{"formula": "Sr7Y6SF30", "sg": "R-3, #148", "xc": "DFT (r2SCAN)", "mean atomic volume [Å^3/atom]": 13.5}
{"formula": "Cs3KOBr2", "sg": "Immm, #71", "xc": "r2SCAN+rVV10", "me* [m_0]": 0.41}
{"formula": "C22H24N4O4Zn", "sg": "P-1, #2", "xc": "r2SCAN+rVV10", "density [g/cm3]": 1.48}
{"formula": "Er5Ru2O12", "sg": "C2/m", "xc": "DFT (r2SCAN)", "ΔE to next VB (same spin) [eV]": 0.01}
{"formula": "Sr4CuAuSb2", "sg": "P4/mmm, #123", "xc": "vdW-DF3-opt2", "G_VRH [GPa]": 24.28, "E_Hill [GPa]": 60.69, "elastic stiffness coefficient c11 [GPa]": 71.68, "elastic stiffness coefficient c12 [GPa]": 30.75, "elastic stiffness coefficient c13 [GPa]": 19.42}
{"formula": "CsTm2Cu3Se5", "sg": "Cmcm", "xc": "DFT (r2SCAN)", "remark": "4f levels left out", "calculated smallest direct gap [eV]": 1.63}
{"formula": "SrCoNiAs2", "sg": "I-4m2", "xc": "DFT (r2SCAN)", "Co quadrupolar coupling constant CQ (absolute value) [MHz]": 30.4, "highest zero-field quadrupole resonance frequency of the Co nuclei [MHz]": 6.52, "main component Vzz of the EFG tensor at Ni [×10²¹ V/m²]": -1.83, "Ni-site field-gradient asymmetry parameter": 0.00, "Ni quadrupolar coupling constant CQ (absolute value) [MHz]": 7.15, "highest zero-field quadrupole resonance frequency of the Ni nuclei [MHz]": 3.58}
{"formula": "AgCuAl", "sg": "Fmmm, #69", "xc": "SevenNet-0 (machine-learned potential)", "lowest ω_opt(Γ) (< 0 if imaginary) [cm^-1]": 62.17}
{"formula": "Cs3K2CuP2", "sg": "R-3m, #166", "xc": "r2SCAN+rVV10", "Cu quadrupolar coupling constant CQ (absolute value) [MHz]": 61.4, "highest zero-field quadrupole resonance frequency of the Cu nuclei [MHz]": 30.7, "main component Vzz of the EFG tensor at P [×10²¹ V/m²]": -0.66, "P-site field-gradient asymmetry parameter": 0.00}
{"formula": "WRh6Sn", "sg": "P4/mmm, #123", "xc": "DFT (r2SCAN)", "mean atomic volume [Å^3/atom]": 14.6}
{"formula": "In4GaP4As", "sg": "Imm2, #44", "case": "(010) surface plane, 6.2 Å slab", "xc": "DFT (PBEsol)", "surface ionization potential (IP) [eV]": 5.05}
{"formula": "FePt2Cd", "sg": "P4/mmm, #123", "xc": "DFT (r2SCAN)", "density [g/cm3]": 14.93, "ΔE vs. competing phases [meV/atom]": -5, "atomization energy per atom [eV/atom]": 4.65, "DOS at the Fermi level [per eV per atom]": 0.28}
{"formula": "zinc-blende ZnS", "sg": "F-43m", "case": "interstitial S", "xc": "hybrid DFT (HSE06)", "charge-state transition level (+/0) referenced to the VBM [eV]": 0.61, "charge-state transition level (+/0) under the CBM [eV]": 2.76, "charge-state transition level (0/2-) referenced to the VBM [eV]": 3.33, "charge-state transition level (0/2-) under the CBM [eV]": 0.04}
{"formula": "BaZr2N3", "sg": "Immm, #71", "xc": "DFT (r2SCAN)", "average imaginary part of the interband relative permittivity (800–2500 nm)": 5.5}
{"formula": "largely disordered IrZr/a-ZrO2, interfacial oxygen 4.5 nm⁻²", "xc": "DFT (r2SCAN)", "remark": "a learned potential made the glass; this method failed its lab check", "effective gate work function φm,eff [eV]": 3.851}
{"formula": "NaLi2Zr3Rh3Sn3", "sg": "Imm2, #44", "xc": "HISS", "calculated minimum vertical band gap [eV]": 1.816}
{"formula": "Mg4Te3S", "sg": "I-42m", "xc": "derived from a search for surface states (r2SCAN+rVV10)", "remark": "may differ on a face or cut of like energy", "bulk bandgap retention at the surface with a semilocal functional [%]": 93}
{"formula": "La3BO3N2", "sg": "Pnma, #62", "case": "Be substitutional on B", "xc": "hybrid DFT (HSE06)", "charge-state transition level (0/-) referenced to the VBM [eV]": 0.63, "charge-state transition level (0/-) under the CBM [eV]": 1.52}
{"formula": "Ni3Zn4", "sg": "P63/m", "case": "Au substituting for Zn (next to 9 Ni and 3 Zn), 1 in 16", "xc": "PET-OMat-S (machine-learned potential)", "ΔE_sub [eV]": 0.44}
{"formula": "K3Y(BO3)2", "sg": "Pnnm", "xc": "DFT (r2SCAN)", "one-dimensional rms displacement of K atoms at 298 K [Å]": 0.155, "one-dimensional rms displacement of Y atoms at 298 K [Å]": 0.086, "one-dimensional rms displacement of B atoms at 298 K [Å]": 0.090, "one-dimensional rms displacement of O atoms at 298 K [Å]": 0.122}
{"formula": "Y6RhAu5", "sg": "Immm, #71", "xc": "DFT (r2SCAN)", "Y–Rh nearest-neighbor distance [Å]": 3.03, "Y–Au nearest-neighbor distance [Å]": 3.06}
{"formula": "NaPtCu", "sg": "Imma", "case": "(101) surface", "xc": "learned potential, on a structure that it relaxed and DFT didn't", "E_ads(O) from an ML potential on its own relaxed geometry without DFT relaxation [eV]": 0.95, "OH adsorption energy from a machine learning potential (structure relaxed with that potential, not DFT) [eV]": -0.82, "O adsorption energy minus OH adsorption energy from a machine-learned potential (geometry optimised with that potential, not DFT) [eV]": 1.77}
{"formula": "CaPd2P2", "sg": "I4/mmm, #139", "xc": "DFT (r2SCAN)", "plasma frequency along the a axis [eV]": 4.5, "plasma energy along the c axis [eV]": 6.2}
{"formula": "Li4Pt2CdZn", "sg": "P-4m2, #115", "xc": "DFT (r2SCAN)", "formation enthalpy [eV/atom]": -0.53}
{"formula": "Li4NiCuN2", "sg": "P-3m1, #164", "case": "double counting: fixed, bands: r2scan, kelvin: 600", "xc": "r2SCAN+DMFT at 600 K with a fixed double counting", "smaller of the magnetic-ion shares of the valence and conduction band edge states in DMFT, taken as 0 when no gap exists or a wide band sets it [%]": 36}
{"formula": "Mg4MnSe5", "sg": "C2/m, #12", "xc": "DFT (r2SCAN)", "net magnetic moment μ [μ_B/atom]": 0.00}
{"formula": "MnCu8Ga2", "sg": "C2/m, #12", "xc": "DFT (r2SCAN)", "net magnetic moment μ [μ_B/atom]": 0.00}
{"formula": "SrMnF4", "sg": "I4/mcm, #140", "xc": "r2SCAN+U", "ΔE to next VB (same spin) [eV]": 1.36}
{"formula": "BaP3", "sg": "C2/m", "case": "O on P's site, site 8j at 0.08 0.27 0.71, in the growth that favours it most", "xc": "r2SCAN+rVV10 with HSE06 band edges", "remark": "further charges may be stable", "defect formation energy of the +1 charge state for EF at the valence band edge [eV]": 1.80, "defect formation energy of the -1 charge state for EF at the valence band edge [eV]": 3.27}
{"formula": "PdZrO3", "sg": "C2, #5", "xc": "DFT (r2SCAN)", "formation enthalpy [eV/atom]": -2.40}
{"formula": "TiRh6Ir", "sg": "Fm-3m, #225", "xc": "DFT (r2SCAN)", "reflectivity at 450 nm [%]": 72, "reflectivity at 550 nm [%]": 73, "reflectivity at 633 nm [%]": 78, "reflectivity at 650 nm [%]": 77}
{"formula": "Pt3Cu4", "sg": "R3", "xc": "DFT (r2SCAN)", "unscreened Drude plasma energy [eV]": 4.35, "lowest plasmon energy ħω_pl [eV]": 23.71, "−ε1/ε2 at 633 nm": 0.41, "solar absorptance αs (opaque) [%]": 34, "daylight transmittance of a 10 nm film [%]": 21, "hyperbolic bandwidth [eV]": 0.00}